Simulation summary

Crystal & Space group & Case & Functional & Result \\
\hline
Li2WO4·H2O & P21, #4 & - & G0W0@r2SCAN & calculated difference between the direct and fundamental G0W0 band gaps without excitonic effects 0.08 eV \\
BiO4Ta & C2/c, #15 & - & r²SCAN & E_f -2.42 eV/atom \\
BaGa2SiTe6 & C2, #5 & no spin & r2SCAN+rVV10 & E_f -0.64 eV/atom \\
Ba3O6Te & C2/c, #15 & - & r²SCAN & crystallographic density Dx 6.39 g/cm³; decomposition energy ΔEd (compound minus competing phases) -137 meV per atom; E_coh per atom 5.04 eV/atom \\
KMn4O8 & C2/m, #12 & - & HSE06 & highest magnetic moment on any atom 3.29 μ_B; magnetisation μ0M 0.31 T; lowest energy among non-FM spin configurations, referenced to FM -11 meV per magnetic atom \\
CdCl3In & Pnma, #62 & - & r2SCAN+rVV10 & crystallographic density Dx 4.31 g/cm³; decomposition energy ΔEd (compound minus competing phases) -9 meV per atom; E_coh per atom 2.85 eV/atom \\
Ba2BiO6Y & R-3, #148 & temperature: 300 & Boltzmann equation in PET-MAD, on a structure that the potential relaxed and DFT didn't & relative coherence contribution to the lattice thermal conductivity at 300 K (BTE, machine-learned potential) 16 %; fractional four-phonon scattering rate Γ4/Γ_tot of heat-carrying phonons at 300 K from the Boltzmann transport equation (BTE) using an ML interatomic potential 17 %; phonon mean free path at 50% cumulative lattice thermal conductivity at 300 K (BTE, machine-learning potential) 4.2 nm \\
gamma2′-AuCd & - & - & PET-OMAD-S (machine-learned potential) & bulk elastic modulus 109 GPa \\
YIr4Cd & F-43m & - & PBE & crystallographic density Dx 15.21 g/cm³; E_coh per atom 6.08 eV/atom; DOS at EF 1.11 per eV per atom \\
Bi3I9La2Te3 & Cm, #8 & - & HSE06+D3 & E_f -0.98 eV/atom \\
sulvanite-type Cu3Se4V & - & - & PET-OMAD-S (machine-learned potential) & atomic volume 20.9 Å³ per atom \\
CoMnSi2N4 & I-4 & - & r²SCAN & atomic volume 10.3 Å³ per atom \\
NbW2S3Se3 & Cm & sheet, 2 layers & PBE+D3(BJ) & cleavage energy Ecl 0.64 J m⁻² \\
L12 Ag3Au & Pm-3m & - & BLYP & atomic volume 19.3 Å³ per atom \\
AuBaSb & P63/mmc, #194 & wavelength: 633, thickness: 10 & r²SCAN & reflectivity at 633 nm 51 %; negative of the ratio of the real to the imaginary part of the permittivity at 633 nm 0.00; L* colour parameter 76; colour coordinate a* -3; CIELAB b* 10; C* value in CIELAB colour space 11 \\
AcLiS2 & R-3m, #166 & - & r²SCAN & r2SCAN high-frequency relative permittivity 5.03 \\
InLiO2 & I41/amd, #141 & - & r2SCAN+rVV10 & atomic volume 10.7 Å³ per atom \\
LiN4ReSr2 & P21/m, #11 & - & r2SCAN+rVV10 & maximum Brillouin figure of merit n⁷p²/(ρv) 219.3 10⁻⁹ m² s/kg; pressure dependence of the mean index of refraction d⟨n⟩/dP 6.60 10⁻³ per GPa; highest photoelastic stress coefficient 5.06 per TPa; highest AO figure of merit for longitudinal acoustic waves 3.60 10⁻¹⁵ s³/kg \\
Ag2Li2NaPd & P4/mmm, #123 & - & PBEsol & atomic volume 15.9 Å³ per atom \\
NaCl-type SZr & - & - & r2SCAN+rVV10 & total magnetic moment per atom 0.00 μB/atom \\
Cs2NaGaH6 & Fm-3m & - & G0W0@r2SCAN & calculated difference between the direct and fundamental G0W0 band gaps without excitonic effects 0.47 eV \\
Ca2Cl5Hf2Si & Immm, #71 & - & vdW-DF2 & lowest ω_opt(Γ) (< 0 if imaginary) -46.36 1/cm \\
AlHPbSr & P-3m1, #164 & - & r2SCANh & calculated bandgap energy 0.79 eV \\
Cs2I6Te & Fm-3m, #225 & - & PBEsol & lowest ω_opt(Γ) (< 0 if imaginary) 12.62 1/cm \\